Calculated properties

With RPBE, we obtain for the (100) surface of In3AlP4 in P-43m a RPBE ΔE_ads(*H) of 0.11 eV. Calculations on the (110) surface plane of cubic La4Ir6O19 in I23, cubic with RPBE yield a RPBE ΔE_ads(*H) of -1.08 eV, a ΔE_CH3* (RPBE) of 0.24 eV and a DFT-RPBE adsorption energy of atomic hydrogen minus that of CH3 of -1.33 eV. With RPBE, we obtain for the (131) surface plane of orthorhombic Ca2Pd2Ge in Cmce, orthorhombic (slab: large) a RPBE ΔE_ads(*H) of -0.73 eV. Calculations on the (100) surface of SrLaPTe in Pmmn with RPBE (remark: relaxed again to a volume 10% larger than its try's) yield a RPBE ΔE_ads(*H) of 0.56 eV. With RPBE, we obtain for the (001) surface plane of tetragonal Pt2Ge in I4/mmm, tetragonal (slab: large) a RPBE ΔE_ads(*H) of -0.31 eV, a RPBE ΔE_ads(*S) of -0.773 eV and a hydrogen adsorption energy minus sulfur adsorption energy calculated with the RPBE functional of 0.47 eV. With RPBE, we obtain for orthorhombic Pr3Au5In in Pmn2_1, orthorhombic (slab: large) a RPBE ΔE_ads(*H) of -0.19 eV. Calculations on the (211) surface plane of orthorhombic W2CoB2 in Immm, orthorhombic with RPBE yield a RPBE ΔE_ads(*H) of -0.61 eV, a RPBE ΔE_ads(*N) of -1.01 eV and a hydrogen adsorption energy minus nitrogen adsorption energy calculated with the RPBE functional of 0.40 eV. With RPBE, we obtain for the (103) surface plane of tetragonal YNi2P2 in I4/mmm, tetragonal a RPBE ΔE_ads(*H) of 0.17 eV, a RPBE ΔE_ads(*N) of -0.21 eV and a hydrogen adsorption energy minus nitrogen adsorption energy calculated with the RPBE functional of 0.387 eV.